Simulation summary

Compound  Symmetry  Method  Result
orthorhombic LaMnN2  Pmmn  r2SCAN  hole mass (along c) 1.1 m_e; hole mass (along a) 4.6 m_e; hole mass (along b) 6.9 m_e
MnN2Br2  C2/m  r²SCAN+rVV10  hole mass (along b) 0.88 m_e; hole mass (at 2° from a) 30 m_e
KAgBe2F6  C2/c  r2SCAN  hole mass (along a) 5.8 m_e; hole mass (along b) 6.1 m_e
monoclinic Na3La2PrTe6  C2/m  r²SCAN+rVV10  hole mass (normal to the ab plane) 0.53 m_e; hole mass (along b) 1.6 m_e; hole mass (along a) 1.6 m_e